hexagonal gadolinium cobalt boride GdCo<sub>3</sub>B<sub>2</sub> [No. 191] by DFT-r2SCAN => 50 K vibrational entropy 7.2 J/(mol K), 100 K vibrational entropy 32.4 J/(mol K), 200 K vibrational entropy 87.0 J/(mol K), 298 K vibrational entropy 132.0 J/(mol K), 600 K vibrational entropy 225.6 J/(mol K), 1000 K vibrational entropy 299.4 J/(mol K)
ZnRh5Mn2B2 [P4/mbm] by DFT-r2SCAN => formation energy relative to the convex hull 0.0 meV/atom, atomisation energy per atom 5.29 eV atom⁻¹, electronic DOS g(E<sub>F</sub>) 0.32 per eV per atom, unenhanced Sommerfeld coefficient γ 7.5 mJ/(mol K²), density 9.50 g/cm^3
tetragonal intermetallic MgRhIn [No. 131] by DFT-r2SCAN => formation energy relative to the convex hull 0.0 meV/atom, atomisation energy per atom 3.70 eV atom⁻¹, electronic DOS g(E<sub>F</sub>) 0.31 per eV per atom, unenhanced Sommerfeld coefficient γ 2.22 mJ/(mol K²), density 6.63 g/cm^3
monoclinic Mg(VO)<sub>2</sub>(PO<sub>4</sub>)<sub>2</sub> [No. 14] by r2SCAN+U => 50 K vibrational entropy 8 J/(mol K), 100 K vibrational entropy 42 J/(mol K), 200 K vibrational entropy 134 J/(mol K), 298 K vibrational entropy 218 J/(mol K), 600 K vibrational entropy 418 J/(mol K), 1000 K vibrational entropy 592 J/(mol K)